Computed values

Within r2SCAN+rVV10, the Rb₄Zr₆CCl₁₈(110) surface (space group C2/m, No. 12) (top layer Rb, then Cl and Cl) is found to have a shift of the outer Rb atoms toward the vacuum, relative to the slab midplane of -1.09 angstrom.
Hf4Ta2Ga3C3 (space group C2/c) was studied in DFT-r2SCAN, where its volume per atom equals 15 Å³ per atom.
Within DFT-r2SCAN, CaNiAsN (space group P4/nmm, No. 129) is found to have a N_3d(E_F) of Ca in states/(eV·Ca atom) of 0.077, a N_3d(E_F) of Ni in states/(eV·Ni atom) of 0.54, a N_4s(E_F) of As in states/(eV·As atom) of 0.028, a N_4p(E_F) of As in states/(eV·As atom) of 0.28 and a N_2p(E_F) of N in states/(eV·N atom) of 0.16.
Within r2SCAN+U, LiMn₂GeO₆ (space group P1, No. 1) is found to have a heat of formation of -2.0 eV atom⁻¹.
Within GAM, the GaAl₄PAs₄(010) surface (space group Cm, No. 8) (t_film = 8.0 Å) is found to have a computed VBM–CBM gap of 1.5 eV.
Within PBEsol0, BeCd5S4Te2 (space group P3m1) is found to have a computed smallest direct gap of 1.243 eV.
Within DFT-r2SCAN, Na₃Dy₃HfS₈ (space group R3̄m, No. 166) is found to have a density of states effective mass for electrons of 0.71 mₑ, a 300 K effective density of conduction-band states N_C of 1.5e+19 per cm³, an energy offset of the second conduction band from the first of 0.17 eV, a valence-band hole effective mass of 0.92 mₑ, a DOS effective mass m*_DOS (holes) of 2.2 mₑ and an effective density of states in the valence band at room temperature of 8e+19 per cm³.
Within r2SCAN+rVV10, C₁₈H₂₀ (space group P2₁/c, No. 14) is found to have a m* of holes at 16° from the c-axis of 6.8 mₑ, a hole effective mass along the b axis of 9.0 mₑ and a hole effective mass at 16° from the a* axis of 20 mₑ.
Electrons as charge carriers in MgB₂O₄ (magnesium metaborate) (space group C2/c, No. 15) was studied in r2SCAN with spin–orbit coupling, where its peak relaxation-time-normalized power factor at room temperature equals 3.3 ×10¹⁰ W/(m K² s), its peak relaxation-time-normalized power factor at 600 K equals 9.0 ×10¹⁰ W/(m K² s) and its peak relaxation-time-normalized power factor at 900 K equals 16 ×10¹⁰ W/(m K² s).
Within TM, Ca3Mg7In4 (space group P-1) is found to have a density of electronic states g(E) within roughly 0.4 eV on either side of the Fermi level of 0.478 states/eV per atom.
Tl₂CuSnBr₅ (space group Cmc2₁, No. 36) was studied in r2SCAN+rVV10, where its heat of formation equals -0.8 eV atom⁻¹.
the Dy₃Cu₄Sn₄(100) surface (space group Immm, No. 71) (top layer Dy₃Cu₄Sn₄, then Dy₃Cu₄Sn₄) was studied in DFT-r2SCAN, where its shift of the outer Sn atoms toward the vacuum, relative to the slab midplane equals 0.24 angstrom and its shift of the outer Cu atoms toward the vacuum, relative to the slab midplane equals -0.25 angstrom.
Ba₂ZnBi₂ (space group Ibam, No. 72) was studied in HSE06 with spin–orbit coupling, where its intrinsic c-axis thermopower at room temperature equals 48 μV/K, its intrinsic c-axis thermopower at 600 K equals 61 μV/K and its intrinsic c-axis thermopower at 900 K equals 62 μV/K.
PdPtAuIn (space group Pmmm, No. 47) was studied in DFT-r2SCAN, where its Bader partial charge averaged over Pd sites equals -0.16 e, its Bader partial charge averaged over Pt sites equals -0.53 e, its Bader partial charge averaged over Au sites equals -0.31 e and its Bader partial charge averaged over In sites equals 1.00 e.
Within DFT-HSE06, the As_Ga–Ga_As pair in zincblende gallium arsenide is found to have an E_b ((As_Ga-Ga_As)• formed from As_Ga•• + Ga_As′, energy released on pairing) of 1.92 eV, an E_b ((As_Ga-Ga_As)× formed from As_Ga• + Ga_As′, energy released on pairing) of 2.26 eV and an E_b ((As_Ga-Ga_As)′′ formed from As_Ga× + Ga_As′′, energy released on pairing) of 1.62 eV.
monolayer WSSe (S side down) on Mg(0001) was studied in r2SCAN+rVV10, where its work of adhesion W_adh for rigid separation equals 0.535 J/m², its out-of-plane spacing between the 2D layer and the electrode equals 2.69 angstrom, its work function Φ of the contact equals 3.89 eV and its change in E_vac after adding the 2D layer equals -0.145 eV.
Within r2SCAN+rVV10, Mg₃Si₂O₅(OH)₄ (space group P31m, No. 157) (temp. 300 K) is found to have a phonon frequency at which cumulative κ_lat reaches 90% of the total of 240 cm-1.
Within r2SCAN+D3(BJ), Sc substituting for Ta (4-fold site) in Ta2W2S7Te (space group P1) (1 in 4) is found to have a cell length a of 3.249 angstrom, a lattice parameter b of 5.781 angstrom, a c-axis length of 13.13 angstrom, an average bond length at the dopant site (4 nearest neighbors) of 2.462 angstrom and a ΔV/V (per-atom volumes) of 1.812 %.
Holes in CsS3 (space group P-1) was studied in HSE06 with spin–orbit coupling, where its thermoelectric power (TEP) at 600 K with doping of 1e+18 per cubic centimetre equals 686 μV/K, its thermoelectric power (TEP) at 600 K with doping of 1e+19 per cubic centimetre equals 487 μV/K, its thermoelectric power (TEP) at 600 K with doping of 1e+20 per cubic centimetre equals 289 μV/K and its thermoelectric power (TEP) at 600 K with doping of 1e+21 per cubic centimetre equals 93 μV/K.
Mg₂Ni₆N (space group Fm3̄m, No. 225) was studied in DFT-r2SCAN, where its L* (CIELAB colour) equals 71, its CIELAB red-green coordinate a* equals 7, its CIELAB b* (+ yellow, − blue) equals -3 and its C* equals 7.
Within r2SCAN shifted to the HSE06 gap, LiTlTcF₆ (space group P3̄1c, No. 163) is found to have an absorption threshold for vertical transitions at α = 1 μm⁻¹ of 4.26 eV, a computed E_onset − E_g of 0.00 eV, an absorption threshold for vertical transitions at α = 10 μm⁻¹ of 5.68 eV, an optical absorption coefficient for vertical transitions at a wavelength of 589 nm of 0.00 per μm and a maximum theoretical PV efficiency for a 0.5-micrometer-thick absorber (direct absorption only) of 0.0 %.
Within r2SCAN+rVV10, C₁₂H₁₄Cl₆N₂Pu (space group P1̄, No. 2) is found to have a heat of formation of -0.5 eV atom⁻¹.
C₇H₇LiO₄ (space group P2₁/c, No. 14) was studied in r2SCAN+rVV10 shifted to the HSE06 gap, where its absorption threshold for vertical transitions at α = 1 μm⁻¹ equals 4.31 eV, its computed E_onset − E_g equals 0.04 eV, its absorption threshold for vertical transitions at α = 10 μm⁻¹ equals 4.40 eV, its optical absorption coefficient for vertical transitions at a wavelength of 589 nm equals 0.00 per μm and its maximum theoretical PV efficiency for a 0.5-micrometer-thick absorber (direct absorption only) equals 0.0 %.
Within DFT-r2SCAN, CaSi2O5 (space group P-1) (at 600 K) is found to have a heat-carrier mean free path (median) of 14 nm, a median group velocity v_g of the heat carriers of 4.5 km s⁻¹ and a thermal-conductivity-weighted median phonon lifetime of 2.8 ps.